Computed values

Calculations on a TiN(100)/TlCl(110) junction with r2SCAN+rVV10 (remark: this method failed a lab check: work of separation) yield a work of separation of 0.683 J m-2.

Calculations on Be2TiScSi2 in P-3m1, trigonal with r2SCAN yield a V/N of 13.8 Å³ per atom.

With HSE06, we obtain for AlNaSi3As2 in R3m, rhombohedral (temperature: 300) a highest principal lattice thermal conductivity at room temperature from the Peierls–Boltzmann equation with the HSE06 hybrid functional of 15.88 W/(m·K), an average lattice thermal conductivity without isotope scattering at room temperature from the Boltzmann transport equation using HSE06 of 11.28 W/(m·K), a proportion of heat-carrying phonon scattering due to 4-phonon interactions at room temperature (Peierls-Boltzmann equation, HSE06 hybrid functional) of 19.8 %, a phonon MFP at 50% of cumulative κ_L at room temperature from the HSE06 Boltzmann transport equation of 43.0 nm, an a-axis lattice thermal conductivity at room temperature (BTE, HSE06) of 15.88 W/(m·K) and a κ_L along b at room temperature (BTE, HSE06) of 15.88 W/(m·K).

With HSE06, we obtain for CdNa2GeTe2Se2 in C2, monoclinic a V/N of 28.9 Å³ per atom.

With GLLB-SC, we obtain for ZnCdCs4Ge2 in C2/m, monoclinic ((001) biaxial strain, ε = -3%) a calculated band gap of 1.34 eV.

With HSE06, we obtain for CuSrBaSF3 in P4/nmm, tetragonal a calculated E_g (direct) of 2.96 eV and a calculated band gap including spin-orbit coupling of 2.96 eV.

Calculations on Ta2O5(100) covered by IrF3(01-12) with r2SCAN+rVV10 with HSE06 band edges yield a valence band step from Ta2O5 to IrF3 of 1.96 eV and a conduction band step from Ta2O5 to IrF3 of 0.51 eV.

With r2SCAN, we obtain for Rh3ScC in Pm-3m, cubic (remark: may be too low, without LO-TO splitting) a high-frequency edge of the phonon DOS of 680 cm^-1.